Formula; Space group; Method; Remark; net magnetic moment μ [μB/atom]
orthorhombic V2ZnB2 (vanadium zinc boride); Cmmm; r²SCAN; the magnetic order is undecided; 0.00
trigonal Na7Pd4As (sodium palladium arsenide); P3m1; GGA-PBEsol; -; 0.00